1. Cd3Se2Te (space group P3m1, #156): PET-OMat-S (machine-learned potential) lowest optical phonon at the zone centre (negative if imaginary) 26.30 cm⁻¹